Within DFT (LDA), Hf4NiRh in F-43m (compare: elements) is found to have a LDA equilibrium volume of 17.62 A^3/atom and an E_form calculated within the LDA of -0.474 eV/atom.
Within DFT-PBEsol, Ti2TaNbCu8 in C2/m is found to have a min. optical phonon freq. at Γ (imag. as negative) of 83.57 1/cm.
Heusler ScPd2In in Fm-3m (on the lattice of TiPd2In) was studied in DFT (r2SCAN), where its average nearest-neighbor distance equals 2.772 Å and its ⟨d_NN⟩ (Sc site, 8-fold coordination) equals 2.772 Å.
Cu2RhBa in R3m, #160 was studied in DFT (r2SCAN), where its lattice parameter a equals 4.317 Å, its density equals 7.000 g/cm3 and its average nearest-neighbor distance equals 2.613 Å.
Within r2SCAN+rVV10 with HSE06 band edges, the 2D heterostructure WSi2N4/MoxW1−xS2 (x = 0.25) is found to have a band offset CBM(top layer) − CBM(bottom layer) of 0.967 eV.
GaBa4Sb in Pnma, #62 was studied in DFT (r2SCAN), where its electric field gradient (EFG) V_zz at gallium nuclei equals -3.16 ×10²¹ V/m², its EFG asymmetry parameter η at the Ga site equals 0.86, its magnitude of e²qQ/h at the Ga site equals 13.1 MHz, its frequency of the uppermost Ga NQR line equals 7.29 MHz, its electric field gradient (EFG) V_zz at antimony nuclei equals 6.30 ×10²¹ V/m² and its EFG asymmetry parameter η at the Sb site equals 0.37.
MgTm2Se4 in Fd-3m, #227 was studied in r2SCAN+rVV10, where its averaged Tm self-IFC equals 133 N/m, its averaged Mg self-IFC equals 83 N/m and its averaged Se self-IFC equals 107 N/m.
Within DFT (r2SCAN), Fe4NbHf in F-43m, #216 is found to have an E_f of -0.13 eV/atom.
Within HSE06 with spin–orbit coupling, free holes in BiPtSc in F-43m, #216 is found to have a thermopower at 600 K for a doping level of 1e+18 cm⁻³ of 15 μV/K, a thermopower at 600 K for a doping level of 1e+19 cm⁻³ of 71 μV/K and a thermopower at 600 K for a doping level of 1e+20 cm⁻³ of 116 μV/K.
Free holes in In3CuP2Te2 in P-4m2, #115 was studied in HSE06 with spin–orbit coupling, where its thermopower at 300 K for a doping level of 1e+18 cm⁻³ equals 350 μV/K, its thermopower at 300 K for a doping level of 1e+19 cm⁻³ equals 182 μV/K, its thermopower at 300 K for a doping level of 1e+20 cm⁻³ equals 95 μV/K and its thermopower at 300 K for a doping level of 1e+21 cm⁻³ equals 42 μV/K.
Sc2Zr2Zn in I4/mmm was studied in DFT (r2SCAN), where its electric field gradient (EFG) V_zz at scandium nuclei equals -0.83 ×10²¹ V/m², its EFG asymmetry parameter η at the Sc site equals 0.00, its magnitude of e²qQ/h at the Sc site equals 4.43 MHz, its frequency of the uppermost Sc NQR line equals 0.949 MHz, its electric field gradient (EFG) V_zz at zirconium nuclei equals -0.26 ×10²¹ V/m² and its EFG asymmetry parameter η at the Zr site equals 0.00.
Within r2SCAN with spin–orbit coupling, CrHI4 in C2/c, #15 is found to have a magnetocrystalline anisotropy coefficient of 1.08 MJ/m³, an E_MAE of 1.5 meV per magnetic atom and a spin part of the magnetisation of 0.16 T.
Within HSE06+BSE, NiSrF6 in R-3m, #166 (at 16 GPa) is found to have a lowest bright exciton energy of 3.125 eV.
A two-dimensional structure of Ga5In3Se4S4 in Pm, #6 (1 layer) was studied in r2SCAN+D3(BJ), where its electron band mass equals 0.26 m_e.
hexagonal ReB2 was studied in PET-OMat (a learned potential that was trained on PBE), at its own relaxed structure and not DFT's, where its E_f equals -0.42 eV/atom.
In2Te3 in P2_1/m, #11 (on the lattice of Sc2Te3) was studied in DFT (r2SCAN), where its average nearest-neighbor distance equals 2.902 Å and its ⟨d_NN⟩ (In site, 6-fold coordination) equals 2.976 Å.
orthorhombic MoO3 was studied in DFT-PBE (remark: it relaxed far from the starting structure), where its calculated E_g equals 1.95 eV. Experiment gives MoO3 (Pnma) a band gap of 2.9 eV (direct).
Within r2SCAN shifted to the HSE06 gap, Hg2NaO2Cl in P6_222, #180 is found to have a static refractive index n(0) of 1.95, an ε_inf of 3.82, a real refractive index (589 nm) of 2.01, a long-wavelength refractive-index anisotropy of 0.146, a Δn(589 nm) of 0.161 and an Abbe number (ν_d) of 25.
Within r2SCAN+U, AcFe2RhO8 in P2/m, #10 is found to have an E_f of -1.62 eV/atom.
Within r2SCAN+U shifted to the HSE06 gap, ZrCr2Ba3O9 in C2, #5 is found to have a calculated absorption edge offset above E_g of 0.26 eV, an absorption threshold for vertical transitions at α = 10 μm⁻¹ of 2.61 eV, a direct contribution to the absorption coefficient at 589 nm of 0.00 per μm and a photovoltaic efficiency limit of a 0.5 μm film from direct optical transitions of 12.3 %.
Within DFT (r2SCAN), LaCuAuSi2 in I-4m2 is found to have a N(E_F) with SOC of 0.26 per eV per atom.
Within DFT (r2SCAN), AgNi4La2Ge3 in P-4m2, #115 is found to have an Ag 4d PDOS per atom integrated over occupied states of 9.7, an occupied Ag 4d band centre relative to E_F of -5.32 eV, a Ge 4s PDOS per atom integrated over occupied states of 1.4, an occupied Ge 4s band centre relative to E_F of -8.90 eV, a Ge 4p PDOS per atom integrated over occupied states of 3.1 and an occupied Ge 4p band centre relative to E_F of -3.05 eV.
HfCd2O4 in C2/m, #12 (+0.75% biaxial strain in the (001) plane) was studied in hybrid DFT (HSE06) (remark: without LO-TO splitting), where its top zone-centre optical mode equals 691 1/cm.
Within r2SCAN shifted to the HSE06 gap, K2F3 in Imma, #74 is found to have a n (E ∥ a, λ = 589 nm) of 1.34, a refractive index for 589 nm light polarised parallel to the b-axis of 1.36 and an index of refraction along c at a wavelength of 589 nm of 1.59.
Within MACE-MPA-0 (machine-learned potential), CuNi2PdSc4 in R-3m, #166 (-0.5% biaxial strain in the (10-10) plane) is found to have a min. optical phonon freq. at Γ (imag. as negative) of 70.99 1/cm.
Rh2La3Si4 in C2/m, #12 was studied in DFT (r2SCAN), where its mean Bader atomic volume of lanthanum equals 22.0 Å^3, its mean Bader atomic volume of rhodium equals 24.4 Å^3 and its mean Bader atomic volume of silicon equals 20.6 Å^3.
Within r2SCAN+U, WVCa2O6 in I4/m, #87 is found to have a V-site μ_spin magnitude (incl. SOC) of 1.45 μ_B and a W-site μ_spin magnitude (incl. SOC) of 0.40 μ_B.
Within DFT (r2SCAN), RhSmSr3O6 in R-3c, #167 (at 600 K) is found to have a wavenumber below which vibrational modes carry 50% of the heat current of 65 1/cm and a wavenumber below which vibrational modes carry 90% of the heat current of 183 1/cm.
Electrons in K2C2O4·H2O in C2/c was studied in HSE06 with spin–orbit coupling (remark: The electrons are so heavy that they may hop rather than move in bands, which the calculation assumes), where its max. power factor/τ (T = 300 K) equals 11 ×10¹⁰ W/(m K² s), its max. power factor/τ (T = 600 K) equals 11 ×10¹⁰ W/(m K² s) and its max. power factor/τ (T = 900 K) equals 10 ×10¹⁰ W/(m K² s).
Within DFT (r2SCAN), GdCoOs in Imma is found to have an E_f of -0.21 eV/atom.
Within DFT (r2SCAN), Be in an interstitial position (Be(i)) in Ni4ScGe2 in P4_2/mnm, #136 (remark: with the framework broken) is found to have a Be–host binding energy for a single guest atom of -0.81 eV.
BiSnLa4Se2 in P2/m, #10 was studied in r2SCAN+rVV10, where its electric field gradient (EFG) V_zz at tin nuclei equals 1.11 ×10²¹ V/m², its EFG asymmetry parameter η at the Sn site equals 0.01, its electric field gradient (EFG) V_zz at bismuth nuclei equals 5.28 ×10²¹ V/m², its EFG asymmetry parameter η at the Bi site equals 0.56, its magnitude of e²qQ/h at the Bi site equals 53.8 MHz and its frequency of the uppermost Bi NQR line equals 8.74 MHz.